DFT results

With r²SCAN with HSE06 band edges, we obtain for $\mathrm{Mg_{i}}$ in cubic GeMg$_2$ (in the growth environment that most promotes this defect) (remark: further charges may be stable) an energy of defect formation with the Fermi level at the gap centre of 1.15 eV.